Simulation summary

| Formula | Space group | System | Method | Remark | Result |
|---|---|---|---|---|---|
| Ge2 Se3 | P2$_{1}$/c | start: HSE06 | G₀W₀@HSE06 | - | least direct gap by G0W0 from HSE06 1.60 eV; excess of the least direct gap over the band gap by G0W0 from HSE06 0.11 eV |
| ZnFeSnO4 | Imma | - | DFT-r2SCAN | - | formation energy -1.6 eV/atom |
| Ca1 S3 Sr2 | Immm | 600 K | r2SCAN+rVV10 | - | cubic forces at classical thermal displacements percent of harmonic 23; four phonon percent of heat carrying phonons scattering 13; tunnelling percent of conductivity 4 |
| Ca1 La1 O6 Ti2 | Pc | - | r2SCAN+U | - | formation energy -3.5 eV/atom |
| Na1 Se8 Tl2 U3 | R3m | - | r2SCAN+rVV10 | - | states at the Fermi level 0.13 per eV per atom |
| rhombohedral Zn$_{2}$GeO$_{4}$ | - | - | Meep, on r2SCAN with the gap of HSE06 | - | efficiency of a flat lens's zone at 532 nm 15.4 % |
| In2 O7 Si2 | C2/m | -4.5% equibiaxial strain in (010) | DFT-HSE06 | doubtful | hole mass (harmonic mean over directions) 2.275 m_e |
| MoO3 | P21/m | - | r2SCAN+rVV10 | - | layer thickness between outermost nuclei 6.26 Å; layer spacing in the crystal 6.88 Å; shortest contact between layers 2.75 Å |